First-principles data

DFT (LDA) predicts that the (10-10) trigonal PbCa2Br6 surface (#162) (18.9-Å-thick slab) has a conduction band minimum below the vacuum level of 3.2 eV.
r2SCAN+rVV10 gives SrF2 (111) covered by Li (110) an interface distance d_int of 2.26 angstrom.
r2SCAN+U gives orthorhombic sodium manganese dioxide (#59) a compression modulus of 104 GPa.
DFT-r2SCAN gives Ti6SnSb (Pm-3) an unscreened free-electron (Drude) plasma energy of 2.75 eV, an energy of the lowest-lying plasmon of 17.02 eV, a plasmonic FOM (−Re ε/Im ε) at 633 nm of 0.06, a solar-weighted absorptance of an optically thick sample of 44 %, a visible light transmittance of a 10 nm film of 25 % and a mean imaginary part of the interband dielectric function from 800 to 2500 nm of 37.